Computed values

At the r2SCAN meta-GGA level, tetragonal CaPdGa2Al4 (#123) shows an occupation n_4d per Pd atom of 9.3, a centroid of the occupied Pd 4d PDOS (E_F = 0) of -4.61 eV, an occupation n_4s per Ga atom of 1.1, a centroid of the occupied Ga 4s PDOS (E_F = 0) of -7.14 eV, an occupation n_4p per Ga atom of 2.7 and a centroid of the occupied Ga 4p PDOS (E_F = 0) of -3.02 eV.

According to r2SCAN meta-GGA, monoclinic La2Ni2GaAl (#6) has an occupation n_4s per Ga atom of 1.2, a centroid of the occupied Ga 4s PDOS (E_F = 0) of -6.29 eV, an occupation n_4p per Ga atom of 2.2, a centroid of the occupied Ga 4p PDOS (E_F = 0) of -2.43 eV, an occupation n_3p per Al atom of 2.2 and a centroid of the occupied Al 3p PDOS (E_F = 0) of -2.52 eV.

According to r2SCAN meta-GGA, LaMn4S8 (R-3m) has an occupation n_5d per La atom of 1.6, an occupation n_4f per La atom of 0.2, a centroid of the occupied La 4f PDOS (E_F = 0) of -2.25 eV, an occupation n_3d per Mn atom of 5.2, a centroid of the occupied Mn 3d PDOS (E_F = 0) of -3.72 eV and an occupation n_3p per S atom of 4.7.

At the r2SCAN meta-GGA level, tetragonal BaRh4Sn6 (#121) shows an occupation n_5p per Sn atom of 2.6 and a centroid of the occupied Sn 5p PDOS (E_F = 0) of -3.27 eV.

According to r2SCAN+rVV10, double perovskite Cs2AgInBr6 (Fm-3m) has an occupation n_5p per In atom of 1.5, an occupation n_4p per Br atom of 5.5 and a centroid of the occupied Br 4p PDOS (E_VBM = 0) of -1.87 eV.

At the r2SCAN meta-GGA level, orthorhombic V6W5Ru (#71) shows an occupation n_3d per V atom of 3.9, a centroid of the occupied V 3d PDOS (E_F = 0) of -1.85 eV, an occupation n_5d per W atom of 5.1, a centroid of the occupied W 5d PDOS (E_F = 0) of -2.33 eV, an occupation n_4d per Ru atom of 7.2 and a centroid of the occupied Ru 4d PDOS (E_F = 0) of -3.01 eV.

At the r2SCAN meta-GGA level, hexagonal HfTiPd4Al2 (#187) shows an occupation n_5d per Hf atom of 2.7, a centroid of the occupied Hf 5d PDOS (E_F = 0) of -2.61 eV, an occupation n_3d per Ti atom of 2.7, a centroid of the occupied Ti 3d PDOS (E_F = 0) of -1.75 eV, an occupation n_4d per Pd atom of 9.2 and a centroid of the occupied Pd 4d PDOS (E_F = 0) of -3.86 eV.

According to r2SCAN meta-GGA, monoclinic Na2Cd2PoO6 (#12) has an occupation n_4d per Cd atom of 9.9, a centroid of the occupied Cd 4d PDOS (E_VBM = 0) of -6.44 eV, an occupation n_6p per Po atom of 1.4, a centroid of the occupied Po 6p PDOS (E_VBM = 0) of -4.34 eV, an occupation n_2p per O atom of 5.1 and a centroid of the occupied O 2p PDOS (E_VBM = 0) of -2.00 eV.

According to r2SCAN meta-GGA, trigonal AcIn(PO4)2 (#147) has an occupation n_5f per Ac atom of 0.4, a centroid of the occupied Ac 5f PDOS (E_VBM = 0) of -2.29 eV, an occupation n_3p per P atom of 1.0, a centroid of the occupied P 3p PDOS (E_VBM = 0) of -4.67 eV, an occupation n_2p per O atom of 4.9 and a centroid of the occupied O 2p PDOS (E_VBM = 0) of -2.38 eV.

According to r2SCAN+U, monoclinic Sr2DyPuO6 (#14) has an occupation n_5d per Dy atom of 1.3, a centroid of the occupied Dy 5d PDOS (E_VBM = 0) of -2.57 eV, an occupation n_6d per Pu atom of 1.6, a centroid of the occupied Pu 6d PDOS (E_VBM = 0) of -2.98 eV, an occupation n_5f per Pu atom of 4.6 and a centroid of the occupied Pu 5f PDOS (E_VBM = 0) of -1.47 eV.

According to r2SCAN meta-GGA, cubic VCrFeGe (#216) has an occupation n_3d per V atom of 3.9, a centroid of the occupied V 3d PDOS (E_F = 0) of -2.61 eV, an occupation n_3d per Cr atom of 5.4, a centroid of the occupied Cr 3d PDOS (E_F = 0) of -2.16 eV, an occupation n_3d per Fe atom of 7.0 and a centroid of the occupied Fe 3d PDOS (E_F = 0) of -2.30 eV.

At the r2SCAN meta-GGA level, Pd2CuIn3 (P4/mmm) shows an occupation n_5p per In atom of 2.2 and a centroid of the occupied In 5p PDOS (E_F = 0) of -4.00 eV.

According to r2SCAN meta-GGA, hexagonal U2ScB6C3 (#191) has an occupation n_6d per U atom of 2.3, an occupation n_5f per U atom of 2.9, a centroid of the occupied U 5f PDOS (E_F = 0) of -1.21 eV, an occupation n_3d per Sc atom of 1.8, a centroid of the occupied Sc 3d PDOS (E_F = 0) of -3.24 eV and an occupation n_2p per B atom of 2.4.

At the r2SCAN meta-GGA level, monoclinic Pd8Sb2Se (#12) shows an occupation n_4p per Se atom of 4.3 and a centroid of the occupied Se 4p PDOS (E_F = 0) of -5.46 eV.

At the r2SCAN meta-GGA level, orthorhombic NiSiTe (#29) shows an occupation n_3d per Ni atom of 8.8, a centroid of the occupied Ni 3d PDOS (E_F = 0) of -2.35 eV, an occupation n_3p per Si atom of 2.7, a centroid of the occupied Si 3p PDOS (E_F = 0) of -3.30 eV, an occupation n_5s per Te atom of 1.8 and a centroid of the occupied Te 5s PDOS (E_F = 0) of -11.66 eV.

According to r2SCAN meta-GGA, hexagonal Sc3Mg3Rh2 (#189) has an occupation n_3d per Sc atom of 1.9, a centroid of the occupied Sc 3d PDOS (E_F = 0) of -1.80 eV, an occupation n_4d per Rh atom of 8.5 and a centroid of the occupied Rh 4d PDOS (E_F = 0) of -2.54 eV.

At the r2SCAN meta-GGA level, tetragonal TiNiPtGa (#119) shows an occupation n_4s per Ga atom of 1.2, a centroid of the occupied Ga 4s PDOS (E_F = 0) of -7.74 eV, an occupation n_4p per Ga atom of 2.7 and a centroid of the occupied Ga 4p PDOS (E_F = 0) of -3.96 eV.

At the r2SCAN meta-GGA level, orthorhombic K3LuB24 (#38) shows an occupation n_2p per B atom of 2.4 and a centroid of the occupied B 2p PDOS (E_F = 0) of -3.86 eV.

According to r2SCAN meta-GGA, monoclinic K3Sr(CO3)(PO4) (#11) has an occupation n_2p per O atom of 5.0 and a centroid of the occupied O 2p PDOS (E_VBM = 0) of -2.29 eV.

At the r2SCAN+rVV10 level, monoclinic C14H14Br4Hg2S2 (#15) shows an occupation n_5d per Hg atom of 9.9, a centroid of the occupied Hg 5d PDOS (E_VBM = 0) of -5.65 eV, an occupation n_2p per C atom of 3.2, an occupation n_1s per H atom of 0.7, a centroid of the occupied H 1s PDOS (E_VBM = 0) of -5.22 eV and an occupation n_3p per S atom of 4.1.

According to r2SCAN meta-GGA, hexagonal ZrRhGe (#189) has an occupation n_4p per Ge atom of 3.0 and a centroid of the occupied Ge 4p PDOS (E_F = 0) of -3.63 eV.

According to r2SCAN+rVV10, BaSrRhIn (R3m) has an occupation n_5p per Ba atom of 6.0, a centroid of the occupied Ba 5p PDOS (E_F = 0) of -14.24 eV, an occupation n_4d per Rh atom of 8.7, a centroid of the occupied Rh 4d PDOS (E_F = 0) of -1.95 eV, an occupation n_5s per In atom of 1.5 and a centroid of the occupied In 5s PDOS (E_F = 0) of -5.82 eV.

At the r2SCAN+rVV10 level, rhombohedral C6H38B2MgN18 (#148) shows an occupation n_2p per B atom of 2.9, a centroid of the occupied B 2p PDOS (E_VBM = 0) of -1.37 eV, an occupation n_2p per C atom of 1.8, a centroid of the occupied C 2p PDOS (E_VBM = 0) of -5.87 eV, an occupation n_2p per N atom of 4.2 and a centroid of the occupied N 2p PDOS (E_VBM = 0) of -4.37 eV.

According to r2SCAN meta-GGA, hexagonal Nb3C2As (#194) has an occupation n_4d per Nb atom of 4.1, an occupation n_2p per C atom of 3.2, a centroid of the occupied C 2p PDOS (E_F = 0) of -4.78 eV, an occupation n_4s per As atom of 1.5, a centroid of the occupied As 4s PDOS (E_F = 0) of -12.00 eV and an occupation n_4p per As atom of 3.5.

At the r2SCAN meta-GGA level, Bi2O2S (I4/mmm) shows an occupation n_3p per S atom of 4.9 and a centroid of the occupied S 3p PDOS (E_VBM = 0) of -1.04 eV.

At the r2SCAN meta-GGA level, hexagonal YbPdSn (#189) shows an occupation n_5s per Sn atom of 1.2, a centroid of the occupied Sn 5s PDOS (E_F = 0) of -7.68 eV, an occupation n_5p per Sn atom of 2.7 and a centroid of the occupied Sn 5p PDOS (E_F = 0) of -2.77 eV.

At the r2SCAN+U level, monoclinic Ca2MnHfO6 (#14) shows an occupation n_3d per Mn atom of 4.8, a centroid of the occupied Mn 3d PDOS (E_VBM = 0) of -3.46 eV, an occupation n_5d per Hf atom of 1.8, a centroid of the occupied Hf 5d PDOS (E_VBM = 0) of -2.82 eV, an occupation n_2p per O atom of 5.1 and a centroid of the occupied O 2p PDOS (E_VBM = 0) of -1.81 eV.

At the r2SCAN+rVV10 level, C16H22Ce2O14P4 (P-1) shows an occupation n_5d per Ce atom of 1.1, a centroid of the occupied Ce 5d PDOS (E_VBM = 0) of -6.41 eV, an occupation n_4f per Ce atom of 1.2, a centroid of the occupied Ce 4f PDOS (E_VBM = 0) of -0.39 eV, an occupation n_1s per H atom of 0.5 and a centroid of the occupied H 1s PDOS (E_VBM = 0) of -7.76 eV.

At the r2SCAN meta-GGA level, tetragonal Ca3Ag2Au (#123) shows an occupation n_4d per Ag atom of 9.9, a centroid of the occupied Ag 4d PDOS (E_F = 0) of -5.06 eV, an occupation n_5d per Au atom of 9.8 and a centroid of the occupied Au 5d PDOS (E_F = 0) of -4.75 eV.

According to r2SCAN meta-GGA, monoclinic Tl2Mg(SeO4)2·6H2O (#14) has an occupation n_6s per Tl atom of 2.0, a centroid of the occupied Tl 6s PDOS (E_VBM = 0) of -2.22 eV, an occupation n_6p per Tl atom of 0.4, a centroid of the occupied Tl 6p PDOS (E_VBM = 0) of -2.29 eV, an occupation n_1s per H atom of 0.4 and a centroid of the occupied H 1s PDOS (E_VBM = 0) of -6.82 eV.

According to r2SCAN meta-GGA, monoclinic La3Ni2Ge4 (#12) has an occupation n_4s per Ge atom of 1.4, a centroid of the occupied Ge 4s PDOS (E_F = 0) of -8.43 eV, an occupation n_4p per Ge atom of 3.0 and a centroid of the occupied Ge 4p PDOS (E_F = 0) of -2.44 eV.

At the r2SCAN meta-GGA level, Ti3ZnN (P63/mmc) shows an occupation n_3d per Ti atom of 2.9, a centroid of the occupied Ti 3d PDOS (E_F = 0) of -1.83 eV, an occupation n_3d per Zn atom of 9.9, a centroid of the occupied Zn 3d PDOS (E_F = 0) of -6.97 eV, an occupation n_2p per N atom of 4.1 and a centroid of the occupied N 2p PDOS (E_F = 0) of -5.40 eV.